Calculated properties

Within r²SCAN+rVV10, monoclinic Nb1 Ni2 S3 (P21/m) (remark: metallic, and in good metals electrons carry most of the heat) is found to have a Pugh's ductility index (B/G) of 1.85, a longitudinal wave speed c_L of 4.13 km/s, a transverse elastic wave velocity v_t of 2.31 km/s, an average elastic wave velocity v_m of 2.58 km/s, a Θ_D of 298 K and a theoretical minimum κ_L of 0.74 W m⁻¹ K⁻¹.